Calculated properties

## TbSF in P4/nmm, No. 129
r2SCAN meta-GGA results
formation energy per atom: -3.38 eV atom⁻¹

## HfV6Mn2 in C2/m, No. 12
PET-OMat-S (machine-learned potential) results
formation energy per atom: -0.09 eV atom⁻¹

## Ta3Sc2Zn in P4/mmm
r2SCAN+SOC results
formation energy per atom: 0.14 eV atom⁻¹

## Ba3Fe4Zn2As4P2 in I4/mmm, No. 139
r2SCAN meta-GGA results
formation energy per atom: -0.76 eV atom⁻¹

## Nb5PdAu4 in P4/mmm, No. 123
r2SCAN meta-GGA results
formation energy per atom: -0.17 eV atom⁻¹

## Fe3SnGe2 in P6/mmm, No. 191
r2SCAN meta-GGA results
formation energy per atom: 0.04 eV atom⁻¹

## MgZnBe2S4 in I-4, No. 82
HSE06 hybrid DFT results
formation energy per atom: -1.20 eV atom⁻¹

## Cs2LaCeSe4 in P-3m1, No. 164
r2SCAN+rVV10 results
formation energy per atom: -2.06 eV atom⁻¹